Rb₂SrS₂ in Ibam, No. 72 | HSE06, on r2SCAN's cells | pressure derivative of the energy gap calculated with HSE06 170 meV per GPa | dE_g/d(ln V) (HSE06) -2.85 eV